Calculated properties

- Ca2RhZn3 (space group R-3m): PET-MAD-S 1.6 (machine-learned potential) unit cell volume (hexagonal axes, 18 atoms) 333.2 Å³, volume per atom 18.51 Å³
- Ga5B3As8 (space group R3m): r2SCAN meta-GGA unit cell volume (hexagonal axes, 48 atoms) 927.0 Å³
- Rb3Au7 (space group Cmmm): GGA-PBE unit cell volume 573.0 Å³, number of formula units Z 2, volume per atom 28.65 Å³
- Cs5PTe (space group P4/mmm): r2SCAN+rVV10 unit cell volume 323.5 Å³, number of formula units Z 1
- RaSrCu4O8 (space group Cmmm): HSE06 hybrid DFT unit cell volume (Z = 2) 431.5 Å³
- FrKScAgCl6 (space group F-43m): GGA-PBEsol unit cell volume 1088 Å³, number of atoms in the cell 40, volume per atom 27.20 Å³
- CuIn2AsTe2 (space group I-4m2): HSE06 hybrid DFT unit cell volume (Z = 2) 357.9 Å³
- Fr2RbAs (space group P63/mmc): r2SCAN+rVV10 unit cell volume 377.0 Å³, number of atoms in the cell 8
- nickel digermanide (NiGe2) (space group Pnnm): MS-PBEl unit cell volume (6 atoms) 90.73 Å³
- Rb3KH4 (space group Pm-3m): GGA-PBEsol unit cell volume 200.9 Å³, number of atoms in the cell 8
- Sn2Ge5Si (space group P3m1): MACE-MPA-0 (machine-learned potential) unit cell volume (8 atoms) 205.8 Å³
- Ba4Si2SeS7 (space group P1): r2SCAN meta-GGA unit cell volume 388.5 Å³, number of formula units Z 1
- beryllium aluminum oxide (BeAl2O4) (space group Fd-3m): PBE0 unit cell volume 453.0 Å³, number of atoms in the cell 56
- Se4I4BrCl3 (space group P1): HSE06+D3(BJ) unit cell volume 413.0 Å³, number of atoms in the cell 12
- NaNdSe2 (space group R-3m): GGA-PBEsol unit cell volume (hexagonal axes, Z = 3) 315.1 Å³
- Sc2Sb2Se3Te3 (space group Cm): SevenNet-0+D3(BJ) (machine-learned potential) unit cell volume (20 atoms) 549.5 Å³